Zr3V3SiAs2 (space group P-62m) was studied in DFT (PBEsol), where its unit cell volume (9 atoms) equals 145.0 Å³.
tetragonal Ca2TiSnO6 (space group P4/mmm, #123) was studied in DFT (PBE), where its cell volume V equals 125.8 Å³ and its number of formula units Z equals 1.
orthorhombic Rb2Ag2HfSe4 (space group C222, #21) was studied in hybrid DFT (HSE06), where its cell volume (18 atoms) equals 557.7 Å³.
Within SevenNet-l3i5 (machine-learned potential), tetragonal Ag2CaSnSe4 (space group I-42m, #121) is found to have a unit cell volume (Z = 2) of 485.5 Å³.
Within DFT (r2SCAN), monoclinic ZrTi11O24 (space group Cm, #8) is found to have a volume of the unit cell of 874.1 Å³ and a number of formula units Z of 2.
YRuSi3 (space group I4mm) was studied in DFT (r2SCAN), where its conventional cell volume (10 atoms) equals 169.5 Å³ and its volume per atom equals 16.95 Å³.
tetragonal ZnGeSi2N4 (space group I-4, #82) was studied in DFT (PBEsol), where its conventional cell volume equals 178.8 Å³ and its number of atoms in the cell equals 16.
ZnTe (space group P4/nmm) was studied in rVV10, where its unit-cell volume equals 112.9 Å³ and its number of formula units Z equals 2.
Within SevenNet-0 (machine-learned potential), AlB2-type BaGa2 (space group P6/mmm, #191) is found to have a cell volume of 89.23 Å³ and a number of formula units Z of 1.
Within HSE06+D3, monoclinic InSe (space group C2/m, #12) is found to have a cell volume V of 226.0 Å³ and a number of atoms in the cell of 8.
Within DFT (r2SCAN), brannerite (UTi2O6) is found to have a unit-cell volume (18 atoms) of 225.6 Å³.
Within DFT (PBE), PtNi2 (space group C2/m) is found to have a cell volume V of 152.0 Å³ and a number of formula units Z of 4.
Within r2SCAN+U, triclinic BiNiVO5 (space group P-1, #2) is found to have a unit cell volume of 214.1 Å³ and a number of formula units Z of 2.
Within hybrid DFT (HSE06), Yb2PdPtSb2 (space group P-4m2) is found to have a volume of the conventional unit cell of 145.6 Å³, a number of atoms in the cell of 6 and a volume per atom of 24.27 Å³.
Within r2SCAN+SOC, tetragonal Mg2ScPd3 (space group P4/mmm, #123) is found to have a conventional cell volume (Z = 1) of 98.98 Å³.
tetragonal ZrRuCoSi2 (space group I-4m2, #119) was studied in hybrid DFT (HSE06), where its volume of the conventional unit cell (Z = 2) equals 142.9 Å³ and its volume per atom equals 14.29 Å³.